Simulation summary

Q: What does r²SCAN give for Y4Co5Ru (C2)?
A: The net magnetization is 0.00 μB/atom.

Task: estimate the LDA result for Y4NiS3 (R-3m).
Answer: net magnetization 0.00 μB/atom

Task: estimate the HSE result for NaHoHf2O6 (Imm2) (remark: 4f moments left out).
Answer: net magnetization 0.00 μB/atom

Task: estimate the r²SCAN result for Ca2NiRuO6 (C2/m).
Answer: net magnetization 0.00 μB/atom

Task: estimate the r²SCAN result for TaWN2 (Pnma).
Answer: net magnetization 0.00 μB/atom

Task: estimate the r²SCAN result for Li4Sr3Ge2N6 (C2/m).
Answer: net magnetization 0.00 μB/atom

Task: estimate the HSEsol result for cesium silver antimony chloride double perovskite (Fm-3m).
Answer: net magnetization 0.00 μB/atom

Task: estimate the r²SCAN result for GdY15O24 (C2).
Answer: net magnetization 0.17 μB/atom

Task: estimate the r²SCAN result for Ta4MoReN4 (Cmmm).
Answer: net magnetization 0.00 μB/atom

Q: What does WC give for Tl2MnSiS4 (I-42m) (on the lattice of Tl2MnSiSe4)?
A: The net magnetization is 0.00 μB/atom.

Task: estimate the r²SCAN result for FeGa2Te4 (P-42m) (remark: not the ground state).
Answer: net magnetization 0.57 μB/atom

Q: What does r²SCAN give for MgNiRh4Al2 (P4/mmm)?
A: The net magnetization is 0.28 μB/atom.

Task: estimate the r²SCAN+rVV10 result for MgPdAl (Pnma).
Answer: net magnetization 0.00 μB/atom

Task: estimate the r²SCAN+rVV10 result for Co2SbSe (P-6m2).
Answer: net magnetization 0.66 μB/atom

Task: estimate the r²SCAN result for Zr5N4 (I4/m).
Answer: net magnetization 0.00 μB/atom

Q: What does r²SCAN give for Mn5Ga2B2 (Cmce)?
A: The net magnetization is 0.00 μB/atom.

Task: estimate the r²SCAN result for Sr2Nb2O5N (P4/nbm).
Answer: net magnetization 0.00 μB/atom

Task: estimate the r²SCAN result for HfSc2MnRu2 (I4/mmm).
Answer: net magnetization 0.48 μB/atom

Task: estimate the r²SCAN result for YZrFe4 (F-43m).
Answer: net magnetization 1.16 μB/atom

Task: estimate the HSE result for Co4FePtNi12 (P-1) (+1% uniaxial strain along [100]).
Answer: net magnetization 1.16 μB/atom

Task: estimate the r²SCAN+U result for NiNbSbO6 (P-421m).
Answer: net magnetization 0.00 μB/atom

Q: What does r²SCAN give for cobalt phosphoselenide (CoPSe) (Pmn21)?
A: The net magnetization is 0.00 μB/atom.

Task: estimate the TASK result for VSeTe (P-3m1).
Answer: net magnetization 0.35 μB/atom

Q: What does HSE give for Cu2CrScO4 (P2/m) (on the lattice of Cu2CrGaO4)?
A: The net magnetization is 0.00 μB/atom.

Q: What does BLYP give for VNi (Pm-3m)?
A: The net magnetization is 0.83 μB/atom.

Q: What does r²SCAN give for MoIr3 (Pm-3m)?
A: The net magnetization is 0.10 μB/atom.

Task: estimate the r²SCAN+D4 result for gold(I) iodide (AuI) (P42/ncm).
Answer: net magnetization 0.00 μB/atom

Task: estimate the r²SCAN result for Ni5Ga3B2 (P4/mbm).
Answer: net magnetization 0.00 μB/atom

Task: estimate the HSE result for FeIrPtGa (F-43m) (on the lattice of FeIrNiGa).
Answer: net magnetization 0.94 μB/atom

Q: What does rVV10 give for Mg2MnI6 (C2/m) (on the lattice of Mg2CaI6)?
A: The net magnetization is 0.56 μB/atom.

Task: estimate the r²SCAN result for MgAuZn (Cmcm).
Answer: net magnetization 0.00 μB/atom

Q: What does r²SCAN give for Zr4Co2In4Ga (P2/m)?
A: The net magnetization is 0.00 μB/atom.